Simulation summary

compound, space group, case, functional, result
Zr3C2N, P-3m1, "(10-11) surface, ending in half a plane of N over Zr", r2SCAN, displacement of surface nitrogen atoms away from the middle of the slab -0.23 Å
(112̄2)-oriented O₆SnSrTe surface, "P312, no. 149", "outermost layer O, subsurface O", r2SCAN, displacement of surface oxygen atoms away from the middle of the slab -0.17 Å
(100)-oriented As₃Ca₂Mg₂ surface, "C2/m, no. 12", "outermost layer Ca, subsurface As", r2SCAN, displacement of surface calcium atoms away from the middle of the slab -0.38 Å
(101)-oriented A-site-ordered BaLaMn₂O₆ surface, -, "outermost layer half a plane of BaO, subsurface MnO₂", r2SCAN, displacement of surface barium atoms away from the middle of the slab -0.10 Å; displacement of surface oxygen atoms away from the middle of the slab -0.33 Å
(0001)-oriented NiAs-type titanium monoantimonide surface, -, "outermost layer half a plane of Ti, subsurface Sb", r2SCAN, displacement of surface titanium atoms away from the middle of the slab -0.28 Å
Sb2S3, P-1, "(001) surface, ending in S over S and Sb", r²SCAN+rVV10, displacement of surface sulfur atoms away from the middle of the slab -0.05 Å
(111)-oriented nickel monoboride surface, "Cmcm, no. 63", "outermost layer B, subsurface Ni", r2SCAN, displacement of surface boron atoms away from the middle of the slab -0.07 Å
KNbPdTe3, P21/m, "(001) surface, ending in Te over Te and Nb", r²SCAN+rVV10, displacement of surface tellurium atoms away from the middle of the slab 0.32 Å
(103)-oriented C₂TiV₂ surface, "Immm, no. 71", "outermost layer V, subsurface TiC₂", r2SCAN, displacement of surface vanadium atoms away from the middle of the slab -0.23 Å
(110)-oriented rutile vanadium dioxide surface, -, "outermost layer O, subsurface V₂O₂", r2SCAN, displacement of surface oxygen atoms away from the middle of the slab 0.12 Å
(001)-oriented C₁₀H₈CoN₂S₂ surface, "C2/c, no. 15", "outermost layer H (out of CHS), subsurface H, C, CS (out of CHS) and C", r²SCAN+rVV10, displacement of surface hydrogen atoms away from the middle of the slab 0.08 Å
Ba3W2O9, R-3c, "(10-11) surface, ending in O (out of BaO2) over BaO (out of BaO2) and O", r2SCAN, displacement of surface oxygen atoms away from the middle of the slab -0.04 Å